DFT results

According to r2SCAN meta-GGA, orthorhombic GaCaAs (Cmcm) has an energy above the convex hull of 0.0 meV/atom, a cohesion energy of 3.55 eV per atom, a total DOS at the Fermi energy of 0.04 per eV per atom, a band value of the electronic specific heat coefficient of 0.30 mJ/(mol K²) and a ρ of 4.35 g/cc.

At the r2SCAN meta-GGA level, Sr6Au5Sb (Immm) shows an energy above the convex hull of 66 meV/atom, a cohesion energy of 3.38 eV per atom, a total DOS at the Fermi energy of 0.48 per eV per atom, a band value of the electronic specific heat coefficient of 13.6 mJ/(mol K²), a ρ of 7.86 g/cc and a ΔH$_{f}$ (incl. SOC) of -0.834 eV per atom.

At the r2SCAN meta-GGA level, RhPt2Zn4 (I4/mmm) shows an energy above the convex hull of 35 meV/atom, a cohesion energy of 3.76 eV per atom, a total DOS at the Fermi energy of 0.26 per eV per atom, a band value of the electronic specific heat coefficient of 4.34 mJ/(mol K²), a ρ of 11.76 g/cc and a ΔH$_{f}$ (incl. SOC) of -0.496 eV per atom.

According to r2SCAN meta-GGA, ScTiBe2Si2 (P-3m1) has an energy above the convex hull of 29 meV/atom, a cohesion energy of 4.85 eV per atom, a total DOS at the Fermi energy of 0.38 per eV per atom, a band value of the electronic specific heat coefficient of 5.40 mJ/(mol K²) and a ρ of 3.36 g/cc.

According to r2SCAN meta-GGA, tetragonal FeMn$_{5}$V$_{4}$ (P4/mmm) has an energy above the convex hull of 48 meV/atom, a cohesion energy of 4.09 eV per atom, a total DOS at the Fermi energy of 0.64 per eV per atom, a band value of the electronic specific heat coefficient of 15.1 mJ/(mol K²) and a ρ of 6.78 g/cc.

According to r2SCAN meta-GGA, orthorhombic Mn$_{5}$GeSi$_{2}$ (Amm2) has an energy above the convex hull of 9 meV/atom, a cohesion energy of 3.98 eV per atom, a total DOS at the Fermi energy of 0.33 per eV per atom, a band value of the electronic specific heat coefficient of 6.32 mJ/(mol K²) and a ρ of 6.41 g/cc.

At the r2SCAN meta-GGA level, trigonal Ga$_{2}$Zn$_{2}$YLa (P$\bar{3}$m1) shows an energy above the convex hull of 7 meV/atom, a cohesion energy of 3.42 eV per atom, a total DOS at the Fermi energy of 0.45 per eV per atom, a band value of the electronic specific heat coefficient of 6.30 mJ/(mol K²) and a ρ of 6.36 g/cc.

At the r2SCAN meta-GGA level, CoZn5 (P-62m) shows an energy above the convex hull of 83 meV/atom, a cohesion energy of 2.00 eV per atom, a total DOS at the Fermi energy of 0.32 per eV per atom, a band value of the electronic specific heat coefficient of 4.56 mJ/(mol K²) and a ρ of 8.15 g/cc.

According to r2SCAN meta-GGA, monoclinic Fe$_{4}$La$_{11}$Ge$_{6}$ (C2/m) has an energy above the convex hull of 85 meV/atom, a cohesion energy of 4.63 eV per atom, a total DOS at the Fermi energy of 0.43 per eV per atom, a band value of the electronic specific heat coefficient of 21.4 mJ/(mol K²) and a ρ of 6.39 g/cc.

According to r2SCAN meta-GGA, cubic GaAg$_{7}$ (Fm$\bar{3}$m) has an energy above the convex hull of 11 meV/atom, a cohesion energy of 2.86 eV per atom, a total DOS at the Fermi energy of 0.24 per eV per atom, a band value of the electronic specific heat coefficient of 4.48 mJ/(mol K²) and a ρ of 10.04 g/cc.

At the r2SCAN meta-GGA level, tetragonal SnGaZn (I4mm) shows an energy above the convex hull of 217 meV/atom, a cohesion energy of 2.31 eV per atom, a total DOS at the Fermi energy of 0.37 per eV per atom, a band value of the electronic specific heat coefficient of 2.64 mJ/(mol K²), a ρ of 6.96 g/cc and a ΔH$_{f}$ (incl. SOC) of 0.220 eV per atom.

According to r2SCAN meta-GGA, tetragonal GaNi$_{15}$Si$_{4}$ (P4/mmm) has an energy above the convex hull of 0.0 meV/atom, a cohesion energy of 4.97 eV per atom, a total DOS at the Fermi energy of 0.53 per eV per atom, a band value of the electronic specific heat coefficient of 25.0 mJ/(mol K²) and a ρ of 8.38 g/cc.

At the r2SCAN meta-GGA level, tetragonal NbZr$_{2}$Ge$_{2}$ (P4/mbm) shows an energy above the convex hull of 17 meV/atom, a cohesion energy of 5.95 eV per atom, a total DOS at the Fermi energy of 0.38 per eV per atom, a band value of the electronic specific heat coefficient of 4.50 mJ/(mol K²) and a ρ of 7.55 g/cc.

At the r2SCAN+rVV10 level, orthorhombic IrLa$_{5}$Sb$_{2}$ (Pnma) shows an energy above the convex hull of 0.0 meV/atom, a cohesion energy of 5.37 eV per atom, a total DOS at the Fermi energy of 0.70 per eV per atom, a band value of the electronic specific heat coefficient of 13.28 mJ/(mol K²), a ρ of 7.56 g/cc and a ΔH$_{f}$ (incl. SOC) of -1.081 eV per atom.

According to r2SCAN+U, rhombohedral Fe$_{3}$O$_{8}$ (R$\bar{3}$m) has an energy above the convex hull of 257 meV/atom, a total DOS at the Fermi energy of 0.06 per eV per atom, a band value of the electronic specific heat coefficient of 1.5 mJ/(mol K²) and a ρ of 4.12 g/cc.

At the r2SCAN meta-GGA level, MoCu5 (P4/mmm) shows an energy above the convex hull of 92 meV/atom, a cohesion energy of 4.09 eV per atom, a total DOS at the Fermi energy of 0.43 per eV per atom, a band value of the electronic specific heat coefficient of 6.12 mJ/(mol K²) and a ρ of 9.41 g/cc.

At the r2SCAN meta-GGA level, cubic Ag$_{3}$Li$_{4}$KF$_{12}$ (Im$\bar{3}$) shows an energy above the convex hull of 0.0 meV/atom, a cohesion energy of 3.56 eV per atom, a total DOS at the Fermi energy of 0.76 per eV per atom, a band value of the electronic specific heat coefficient of 36.0 mJ/(mol K²) and a ρ of 4.59 g/cc.

At the r2SCAN meta-GGA level, rhombohedral Nb$_{3}$N$_{2}$ (R$\bar{3}$c) shows an energy above the convex hull of 34 meV/atom, a cohesion energy of 6.91 eV per atom, a total DOS at the Fermi energy of 0.51 per eV per atom, a band value of the electronic specific heat coefficient of 5.95 mJ/(mol K²) and a ρ of 8.20 g/cc.

At the r2SCAN meta-GGA level, monoclinic NiAgS$_{4}$ (P2/c) shows an energy above the convex hull of 124 meV/atom, a cohesion energy of 3.35 eV per atom, a total DOS at the Fermi energy of 0.70 per eV per atom, a band value of the electronic specific heat coefficient of 9.90 mJ/(mol K²) and a ρ of 4.34 g/cc.

At the r2SCAN meta-GGA level, rhombohedral ZnIr$_{3}$Y$_{2}$ (R$\bar{3}$m) shows an energy above the convex hull of 27 meV/atom, a cohesion energy of 5.96 eV per atom, a total DOS at the Fermi energy of 0.64 per eV per atom, a band value of the electronic specific heat coefficient of 9.00 mJ/(mol K²), a ρ of 12.81 g/cc and a ΔH$_{f}$ (incl. SOC) of -0.782 eV per atom.

According to r2SCAN meta-GGA, hexagonal Zn$_{6}$HfY$_{2}$ (P6/mmm) has an energy above the convex hull of 42 meV/atom, a cohesion energy of 2.96 eV per atom, a total DOS at the Fermi energy of 0.51 per eV per atom, a band value of the electronic specific heat coefficient of 10.89 mJ/(mol K²), a ρ of 7.42 g/cc and a ΔH$_{f}$ (incl. SOC) of -0.356 eV per atom.

According to r2SCAN meta-GGA, tetragonal Al$_{2}$GaAg$_{9}$ (P4/mmm) has an energy above the convex hull of 49 meV/atom, a cohesion energy of 2.99 eV per atom, a total DOS at the Fermi energy of 0.27 per eV per atom, a band value of the electronic specific heat coefficient of 7.8 mJ/(mol K²) and a ρ of 9.05 g/cc.

At the r2SCAN meta-GGA level, monoclinic InZnTi$_{3}$ (C2/m) shows an energy above the convex hull of 72 meV/atom, a cohesion energy of 3.76 eV per atom, a total DOS at the Fermi energy of 0.62 per eV per atom, a band value of the electronic specific heat coefficient of 7.30 mJ/(mol K²) and a ρ of 6.17 g/cc.

According to r2SCAN meta-GGA, tetragonal IrCo$_{3}$Y$_{2}$P$_{4}$ (P$\bar{4}$m2) has an energy above the convex hull of 37 meV/atom, a cohesion energy of 5.34 eV per atom, a total DOS at the Fermi energy of 0.29 per eV per atom, a band value of the electronic specific heat coefficient of 6.8 mJ/(mol K²), a ρ of 7.86 g/cc and a ΔH$_{f}$ (incl. SOC) of -1.032 eV per atom.

According to r2SCAN meta-GGA, tetragonal GaPt$_{2}$YSi (P4/nmm) has an energy above the convex hull of 0.0 meV/atom, a cohesion energy of 5.74 eV per atom, a total DOS at the Fermi energy of 0.47 per eV per atom, a band value of the electronic specific heat coefficient of 5.50 mJ/(mol K²), a ρ of 10.83 g/cc and a ΔH$_{f}$ (incl. SOC) of -1.127 eV per atom.

At the r2SCAN meta-GGA level, rhombohedral SrInB$_{2}$O$_{6}$ (R$\bar{3}$) shows an energy above the convex hull of 105 meV/atom, a cohesion energy of 5.77 eV per atom, a total DOS at the Fermi energy of 0.30 per eV per atom, a band value of the electronic specific heat coefficient of 7.1 mJ/(mol K²) and a ρ of 4.24 g/cc.

According to r2SCAN meta-GGA, orthorhombic Zn$_{2}$CuMgBa$_{2}$ (Ibam) has an energy above the convex hull of 85 meV/atom, a cohesion energy of 2.20 eV per atom, a total DOS at the Fermi energy of 0.69 per eV per atom, a band value of the electronic specific heat coefficient of 9.72 mJ/(mol K²) and a ρ of 4.74 g/cc.

According to r2SCAN meta-GGA, tetragonal PdNi$_{2}$FeN (P4/mmm) has an energy above the convex hull of 0.0 meV/atom, a cohesion energy of 4.70 eV per atom, a total DOS at the Fermi energy of 0.60 per eV per atom, a band value of the electronic specific heat coefficient of 7.05 mJ/(mol K²) and a ρ of 8.89 g/cc.

At the r2SCAN meta-GGA level, orthorhombic SnGa$_{2}$Sr$_{3}$Si (Imm2) shows an energy above the convex hull of 23 meV/atom, a cohesion energy of 3.35 eV per atom, a total DOS at the Fermi energy of 0.28 per eV per atom, a band value of the electronic specific heat coefficient of 4.62 mJ/(mol K²), a ρ of 4.50 g/cc and a ΔH$_{f}$ (incl. SOC) of -0.636 eV per atom.

At the r2SCAN meta-GGA level, tetragonal Pd$_{4}$NiSr$_{2}$Sb$_{3}$ (P$\bar{4}$m2) shows an energy above the convex hull of 75 meV/atom, a cohesion energy of 3.92 eV per atom, a total DOS at the Fermi energy of 0.51 per eV per atom, a band value of the electronic specific heat coefficient of 12.0 mJ/(mol K²), a ρ of 7.72 g/cc and a ΔH$_{f}$ (incl. SOC) of -0.686 eV per atom.

At the r2SCAN meta-GGA level, SrAu4Al (Cmcm) shows an energy above the convex hull of 93 meV/atom, a cohesion energy of 3.68 eV per atom, a total DOS at the Fermi energy of 0.29 per eV per atom, a band value of the electronic specific heat coefficient of 4.14 mJ/(mol K²), a ρ of 12.15 g/cc and a ΔH$_{f}$ (incl. SOC) of -0.500 eV per atom.

According to r2SCAN meta-GGA, Pd2Au7 (P-31m) has an energy above the convex hull of 21 meV/atom, a cohesion energy of 3.64 eV per atom, a total DOS at the Fermi energy of 0.31 per eV per atom, a band value of the electronic specific heat coefficient of 6.57 mJ/(mol K²), a ρ of 17.37 g/cc and a ΔH$_{f}$ (incl. SOC) of -0.069 eV per atom.